First-principles data

Q: What does HSE give for orthorhombic GaCuSeTe (#24)?
A: The conventional cell volume is 397.5 Å³ and the number of atoms in the cell is 16.

Task: estimate the r²SCAN result for Hg2Mg2S3Se (Pmm2).
Answer: conventional cell volume 200.8 Å³ and number of atoms in the cell 8

Task: estimate the PET-OMAD-S+D3(BJ) (machine-learned potential) result for SnSSe (Cm).
Answer: conventional cell volume (18 atoms) 401.6 Å³ and volume per atom 22.31 Å³

Task: estimate the rigid-ion Morse (force field) result for tetragonal Sn₂Ni₂BaO₇ (#139) (remark: not the ground state).
Answer: conventional cell volume (24 atoms) 292.5 Å³ and volume per atom 12.19 Å³